Q: What does r2SCAN+U give for Mg₃Mn₂O₈ (Cmce) (evaluated at temperature T = 600 K)?
A: The cubic forces at classical thermal displacements percent of harmonic is 23, the four phonon percent of heat carrying phonons scattering is 7 and the tunnelling percent of conductivity is 19.

Task: estimate the r2SCAN+U result for MgCo3MnO8 (C2) (at 300 K).
Answer: cubic forces at classical thermal displacements percent of harmonic 13, four phonon percent of heat carrying phonons scattering 8 and tunnelling percent of conductivity 2

Task: estimate the r2SCAN meta-GGA result for rutile-type IrO₂ (evaluated at temperature T = 300 K).
Answer: cubic forces at classical thermal displacements percent of harmonic 10, four phonon percent of heat carrying phonons scattering 4 and tunnelling percent of conductivity 0.00

Task: estimate the r2SCAN meta-GGA result for GaAl₂CrS₆ (C2/c) (evaluated at temperature T = 600 K).
Answer: cubic forces at classical thermal displacements percent of harmonic 24, four phonon percent of heat carrying phonons scattering 15 and tunnelling percent of conductivity 18

Task: estimate the r2SCAN meta-GGA result for KLa₂NbO₆ (C2/m) (evaluated at temperature T = 300 K).
Answer: cubic forces at classical thermal displacements percent of harmonic 15, four phonon percent of heat carrying phonons scattering 4 and tunnelling percent of conductivity 11

Q: What does r2SCAN meta-GGA give for Pr₃Si₂O₇Cl₃ (P2₁) (evaluated at temperature T = 600 K)?
A: The cubic forces at classical thermal displacements percent of harmonic is 19, the four phonon percent of heat carrying phonons scattering is 15 and the tunnelling percent of conductivity is 44.

Q: What does r2SCAN meta-GGA give for LiInRh₄O₈ (F4̄3m) (evaluated at temperature T = 300 K)?
A: The cubic forces at classical thermal displacements percent of harmonic is 15, the four phonon percent of heat carrying phonons scattering is 4 and the tunnelling percent of conductivity is 1.

Q: What does r2SCAN meta-GGA give for AgNb₃O₈ (Ibam) (evaluated at temperature T = 300 K)?
A: The cubic forces at classical thermal displacements percent of harmonic is 13, the four phonon percent of heat carrying phonons scattering is 11 and the tunnelling percent of conductivity is 41.